{"compound": "Ni1 Pd1", "space_group": "R-3m", "method": "PET-OMat-S (machine-learned potential)", "cell volume (hexagonal axes, Z = 3) [Å³]": 79.53, "volume per atom [Å³]": 13.26}
{"compound": "MgFe3O4", "space_group": "Pm-3m", "method": "PBEsol", "unit cell volume (Z = 1) [Å³]": 76.47}